[r²SCAN] triclinic BCsO8P2Zn [#2]: cesium electric field gradient (V_zz) = 4.19 ×10²¹ V/m², (V_xx − V_yy)/V_zz at the Cs site = 0.59, absolute value of eQV_zz/h at the cesium nucleus = 0.348 MHz, Cs NQR frequency ν_NQR (highest line) = 0.072 MHz, zinc electric field gradient (V_zz) = -1.76 ×10²¹ V/m², (V_xx − V_yy)/V_zz at the Zn site = 0.27
[r²SCAN] monoclinic C3Mo4Zn3Zr2 [#15]: zirconium electric field gradient (V_zz) = 4.37 ×10²¹ V/m², (V_xx − V_yy)/V_zz at the Zr site = 0.54, absolute value of eQV_zz/h at the zirconium nucleus = 18.6 MHz, Zr NQR frequency ν_NQR (highest line) = 5.32 MHz
[r²SCAN] Co8Rh2Pt [C2/m]: rhodium electric field gradient (V_zz) = 1.76 ×10²¹ V/m², (V_xx − V_yy)/V_zz at the Rh site = 0.83
[r²SCAN+rVV10] monoclinic AgBr4Ca [#14]: silver electric field gradient (V_zz) = -5.46 ×10²¹ V/m², (V_xx − V_yy)/V_zz at the Ag site = 0.08, calcium electric field gradient (V_zz) = -1.39 ×10²¹ V/m², (V_xx − V_yy)/V_zz at the Ca site = 0.29, absolute value of eQV_zz/h at the calcium nucleus = 1.37 MHz, Ca NQR frequency ν_NQR (highest line) = 0.291 MHz
[r²SCAN] tetragonal AuSc2Si2 [#127]: scandium electric field gradient (V_zz) = -2.62 ×10²¹ V/m², (V_xx − V_yy)/V_zz at the Sc site = 0.53, absolute value of eQV_zz/h at the scandium nucleus = 13.9 MHz, Sc NQR frequency ν_NQR (highest line) = 2.90 MHz, silicon electric field gradient (V_zz) = -3.43 ×10²¹ V/m²
[r²SCAN] tetragonal HfNi4P2 [#136]: hafnium electric field gradient (V_zz) = -9.23 ×10²¹ V/m², (V_xx − V_yy)/V_zz at the Hf site = 0.72, absolute value of eQV_zz/h at the hafnium nucleus = 752 MHz, Hf NQR frequency ν_NQR (highest line) = 152 MHz, nickel electric field gradient (V_zz) = -2.33 ×10²¹ V/m², (V_xx − V_yy)/V_zz at the Ni site = 0.56
[r²SCAN] cubic IrMg3Sr [#221]: strontium electric field gradient (V_zz) = 0.00 ×10²¹ V/m², magnesium electric field gradient (V_zz) = -3.86 ×10²¹ V/m², (V_xx − V_yy)/V_zz at the Mg site = 0.00, absolute value of eQV_zz/h at the magnesium nucleus = 18.6 MHz, Mg NQR frequency ν_NQR (highest line) = 5.58 MHz, iridium electric field gradient (V_zz) = 0.00 ×10²¹ V/m²
[r²SCAN+rVV10] La2PS [P4/mmm]: phosphorus electric field gradient (V_zz) = 0.32 ×10²¹ V/m², (V_xx − V_yy)/V_zz at the P site = 0.00, sulfur electric field gradient (V_zz) = -0.75 ×10²¹ V/m², (V_xx − V_yy)/V_zz at the S site = 0.00, absolute value of eQV_zz/h at the sulfur nucleus = 1.26 MHz, S NQR frequency ν_NQR (highest line) = 0.631 MHz
[r²SCAN] Sr3PdCu3 [C2/m]: palladium electric field gradient (V_zz) = 5.92 ×10²¹ V/m², (V_xx − V_yy)/V_zz at the Pd site = 0.22, absolute value of eQV_zz/h at the palladium nucleus = 94.4 MHz, Pd NQR frequency ν_NQR (highest line) = 28.1 MHz
[r²SCAN+rVV10] monoclinic C4H6B12Cs2I12N2 [#12]: cesium electric field gradient (V_zz) = 6.56 ×10²¹ V/m², (V_xx − V_yy)/V_zz at the Cs site = 0.40, absolute value of eQV_zz/h at the cesium nucleus = 0.544 MHz, Cs NQR frequency ν_NQR (highest line) = 0.115 MHz, nitrogen electric field gradient (V_zz) = -7.29 ×10²¹ V/m², (V_xx − V_yy)/V_zz at the N site = 0.00
[r²SCAN] Cu6GaO8Cl [Fm-3m]: oxygen electric field gradient (V_zz) = -8.56 ×10²¹ V/m², (V_xx − V_yy)/V_zz at the O site = 0.27, absolute value of eQV_zz/h at the oxygen nucleus = 5.30 MHz, O NQR frequency ν_NQR (highest line) = 1.57 MHz
[r²SCAN+U+rVV10] CsHg2MnI8 [P-1]: cesium electric field gradient (V_zz) = -6.09 ×10²¹ V/m², (V_xx − V_yy)/V_zz at the Cs site = 0.87, absolute value of eQV_zz/h at the cesium nucleus = 0.505 MHz, Cs NQR frequency ν_NQR (highest line) = 0.099 MHz, manganese electric field gradient (V_zz) = 0.31 ×10²¹ V/m²
[r²SCAN+U+rVV10] RbTlFeCl5 [C2/c]: rubidium electric field gradient (V_zz) = -5.95 ×10²¹ V/m², (V_xx − V_yy)/V_zz at the Rb site = 0.17, absolute value of eQV_zz/h at the rubidium nucleus = 19.2 MHz, Rb NQR frequency ν_NQR (highest line) = 9.64 MHz, thallium electric field gradient (V_zz) = -27.7 ×10²¹ V/m², (V_xx − V_yy)/V_zz at the Tl site = 0.30
[r²SCAN+rVV10] triclinic C18H34B2FeN2 [#2]: nitrogen electric field gradient (V_zz) = -5.35 ×10²¹ V/m², (V_xx − V_yy)/V_zz at the N site = 0.08, absolute value of eQV_zz/h at the nitrogen nucleus = 2.65 MHz, N NQR frequency ν_NQR (highest line) = 2.03 MHz, iron electric field gradient (V_zz) = 11.7 ×10²¹ V/m², (V_xx − V_yy)/V_zz at the Fe site = 0.05
[r²SCAN] orthorhombic FeN2Na2 [#72]: sodium electric field gradient (V_zz) = 1.78 ×10²¹ V/m², (V_xx − V_yy)/V_zz at the Na site = 0.94, absolute value of eQV_zz/h at the sodium nucleus = 4.48 MHz, Na NQR frequency ν_NQR (highest line) = 2.54 MHz, iron electric field gradient (V_zz) = 1.57 ×10²¹ V/m², (V_xx − V_yy)/V_zz at the Fe site = 0.79
[r²SCAN] monoclinic Mo4Ta2TiW2 [#12]: titanium electric field gradient (V_zz) = 0.28 ×10²¹ V/m², (V_xx − V_yy)/V_zz at the Ti site = 0.39, absolute value of eQV_zz/h at the titanium nucleus = 1.68 MHz, Ti NQR frequency ν_NQR (highest line) = 0.354 MHz, tantalum electric field gradient (V_zz) = -3.52 ×10²¹ V/m², (V_xx − V_yy)/V_zz at the Ta site = 0.53
[r²SCAN+U] BaCr10O15 [Cmce]: barium electric field gradient (V_zz) = -12.9 ×10²¹ V/m², (V_xx − V_yy)/V_zz at the Ba site = 0.39, absolute value of eQV_zz/h at the barium nucleus = 73.8 MHz, Ba NQR frequency ν_NQR (highest line) = 37.8 MHz
[r²SCAN] TiZnGa2 [P4/mmm]: titanium electric field gradient (V_zz) = 0.46 ×10²¹ V/m², (V_xx − V_yy)/V_zz at the Ti site = 0.00, absolute value of eQV_zz/h at the titanium nucleus = 2.75 MHz, Ti NQR frequency ν_NQR (highest line) = 0.589 MHz, zinc electric field gradient (V_zz) = 4.31 ×10²¹ V/m², (V_xx − V_yy)/V_zz at the Zn site = 0.00
[r²SCAN+U] RaMn(CO3)F2 [P63/m]: fluorine electric field gradient (V_zz) = 3.27 ×10²¹ V/m², (V_xx − V_yy)/V_zz at the F site = 0.00
[r²SCAN] BaSr2Ag [Cmcm]: barium electric field gradient (V_zz) = -5.36 ×10²¹ V/m², (V_xx − V_yy)/V_zz at the Ba site = 0.48, absolute value of eQV_zz/h at the barium nucleus = 30.6 MHz, Ba NQR frequency ν_NQR (highest line) = 15.9 MHz, strontium electric field gradient (V_zz) = 1.05 ×10²¹ V/m², (V_xx − V_yy)/V_zz at the Sr site = 0.40
[r²SCAN] hexagonal CaGeRh3Sn [#187]: calcium electric field gradient (V_zz) = 0.85 ×10²¹ V/m², (V_xx − V_yy)/V_zz at the Ca site = 0.00, absolute value of eQV_zz/h at the calcium nucleus = 0.834 MHz, Ca NQR frequency ν_NQR (highest line) = 0.179 MHz, rhodium electric field gradient (V_zz) = 5.31 ×10²¹ V/m², (V_xx − V_yy)/V_zz at the Rh site = 0.22
[r²SCAN] tetragonal As3MgPd4Sr2 [#115]: strontium electric field gradient (V_zz) = 2.03 ×10²¹ V/m², (V_xx − V_yy)/V_zz at the Sr site = 0.40, absolute value of eQV_zz/h at the strontium nucleus = 15.0 MHz, Sr NQR frequency ν_NQR (highest line) = 2.47 MHz, magnesium electric field gradient (V_zz) = 0.44 ×10²¹ V/m², (V_xx − V_yy)/V_zz at the Mg site = 0.00
[r²SCAN+rVV10] orthorhombic Al2BaSr2 [#36]: barium electric field gradient (V_zz) = -6.93 ×10²¹ V/m², (V_xx − V_yy)/V_zz at the Ba site = 0.11, absolute value of eQV_zz/h at the barium nucleus = 39.5 MHz, Ba NQR frequency ν_NQR (highest line) = 19.8 MHz
[r²SCAN+U] FrCrVF6 [Imma]: vanadium electric field gradient (V_zz) = -2.75 ×10²¹ V/m², (V_xx − V_yy)/V_zz at the V site = 0.57, absolute value of eQV_zz/h at the vanadium nucleus = 3.45 MHz, V NQR frequency ν_NQR (highest line) = 0.715 MHz